Zr2BaLiF11 [C2/m] was studied in r2SCAN meta-GGA, where its unit-cell volume (Z = 2) equals 475.2 Å³ and its volume per atom equals 15.84 Å³.